First-principles data

At the r2SCAN meta-GGA level, Cs₂AcLaSeS₃ (Pm, monoclinic) shows a highest zone-centre vibration of the computed cell of 235.3 cm⁻¹ and an energy of mixing from Cs2AcLaS4 and Cs2AcLaSe4 in the P2/m structure of 1.383 meV/atom.
At the r2SCAN meta-GGA level, ScHfGa₆ (P4/mmm, tetragonal) shows a resistivity times mean free path along worst axis of 13.8 ×10⁻¹⁶ Ω m².
According to r2SCAN meta-GGA, the BaSbF₅(010) surface (Pbcm, orthorhombic) (2 F termination above Sb) has a filled surface states above valence top of 0.21 eV and a tensile surface stress averaged over directions of 0.1 N/m.
At the derived from AMSET without the carriers' screening of phonons (r2SCAN's bands fitted to HSE06's, with spin-orbit coupling), and from the phonons' Boltzmann equation (r2SCAN+rVV10) level, Mg2CdTe3 (Cc) shows a peak figure of merit with holes at 600 K for the lattice scaled from 300 K of 0.236.
At the r2SCAN+rVV10 level, a monoclinic GdNbO₄(010)/rhombohedral Bi₂GeTe₄(0001) stack shows a work of separation of 0.328 J/m², a shortest distance across of 3.17 Å and an interface dipole of 0.143 eV.
According to r2SCAN+rVV10, ordered MgSn₀.₅Si₀.₅As₂ (I4̄, tetragonal) (at a temperature of 600 K) has a lattice thermal conductivity (a) of 6.0 W/(m K), a lattice thermal conductivity (b) of 6.0 W/(m K) and a lattice thermal conductivity (c) of 6.0 W/(m K).
At the r2SCAN+rVV10 shifted to the HSE06 gap level, NaPbAuS₂ (P2/c, monoclinic) shows a refractive index at 589 nm (perpendicular to the ab plane) of 2.78, a refractive index at 589 nm (along b) of 2.89 and a refractive index at 589 nm (along a) of 2.96.
According to r2SCAN+rVV10, AuSn₂GeTe₄ (P2/m, monoclinic) has a permittivity at 633 nm (ε1) of -11 and a permittivity at 633 nm (ε2) of 35.
According to r2SCAN meta-GGA, Ta₄W₃Ir (Pmmm, orthorhombic) has a states at Fermi level with spin-orbit coupling of 0.49 per eV per atom and a cohesive energy with spin-orbit coupling of 7.68 eV/atom.
According to PET-OMat-S+D3(BJ) (machine-learned potential), ZrSn₃SSe₇ (P3m1, trigonal) has an energy of formation of -0.64 eV per atom.
According to r2SCAN+rVV10 with HSE06 band edges, Cd(0001) deposited on TiO₂(101) (rutile type) has an electron barrier of 0.37 eV.
According to HSE06 with spin–orbit coupling, the interface of AlP with In₀.₁₂₅Ga₀.₈₇₅As₀.₂₅P₀.₇₅ grown on Al₀.₈₇₅Ga₀.₁₂₅P(001) has an electron barrier from the first layer into the second of 0.543 eV, a hole barrier from the first layer into the second of -0.853 eV, a calculated first layer's gap of 2.245 eV and a calculated second layer's gap of 1.936 eV.
At the r2SCAN meta-GGA level, Y₂GaAs (Cmcm, orthorhombic) shows a bulk modulus of 75 GPa.
At the r2SCAN+U level, thallium nickelate perovskite (P2₁/c, monoclinic) shows a mean Bader charge (Tl) of 1.65 e, a mean Bader charge (Ni) of 1.46 e and a mean Bader charge (O) of -1.04 e.
At the r2SCAN+rVV10 level, OsBr₅ (P1̄, triclinic) shows a hole mass (at 16° from b) of 2.1 m_e, a hole mass (at 26° from [110]) of 3.4 m_e and a hole mass (at 16° from the normal to the ab plane) of 5.5 m_e.
At the r2SCAN meta-GGA level, La₂Ir₅AlB₂ (P4/mbm, tetragonal) shows a quadrupole coupling size (Al) of 6.43 MHz and a highest NQR line (Al) of 1.93 MHz.